Computed values

| Formula | Space group | Case | Method | Remark | Result |
|---|---|---|---|---|---|
| C | Fd-3m | S on C's site next to interstitial H | HSE06 | shallow levels aren't counted | highest stable charge state q_max 1 e; lowest charge at which the defect is stable -1 e |
| Ba2Sb2S5 | #46 | - | HSE06 | - | calculated band gap 1.4 eV |
| zircon-type titanium orthosilicate | - | - | HSE06 | - | calculated band gap 4.4 eV |
| Li2RaGeTe3Se | #8 | - | HSE06 | - | excess enthalpy over a mechanical mixture of I-42m Li2RaGeSe4 and I-42m Li2RaGeTe4 9.679 meV/atom |
| La2Cu3AuSn4 | #115 | - | r2SCAN | - | crystal density 8.54 g/cm3 |
| Ag2PbSe3 | #36 | - | MACE-MPA-0 (machine-learned potential) | - | Debye temperature ΘD from the average sound velocity 112.7 K |
| CaTm2S4 | Pnma | - | r2SCAN | - | Fröhlich coupling constant α for electrons 1.49; Eb (electron polaron) 59 meV; polaron mass for electrons 0.63 m_0; αh 2.06; hole-polaron binding energy Eb 84 meV |
| NiPd2Sn4 | #12 | - | r2SCAN | - | calculated Eg (with SOC) 0.00 eV |
| Tl3VSe4 | I-43m | +3% biaxial strain in the (111) plane | r2SCAN | - | lattice parameter a 7.895 Å; crystal density 6.631 g/cm3; ⟨dNN⟩ 2.630 Å; smallest first-neighbour distance of vanadium 2.272 Å; maximum first-shell bond length around vanadium 2.288 Å; (111) out-of-plane strain -3.429 % |
| LaNiSb | #186 | - | r2SCAN | - | 5s-projected electron count per Sb site in the occupied bands 1.5; centroid of the occupied Sb 5s PDOS (EF = 0) -9.78 eV; 5p-projected electron count per Sb site in the occupied bands 3.7; centroid of the occupied Sb 5p PDOS (EF = 0) -3.08 eV |
| churchite-(Y) (YPO4·2H2O) | - | - | HSE06+D3 | - | magnetic moment 0.0 μB/atom |
| CdBeO2 | #122 | - | r2SCAN | - | Bader partial charge averaged over Cd sites 1.20 e; Bader partial charge averaged over Be sites 1.76 e; Bader partial charge averaged over O sites -1.48 e |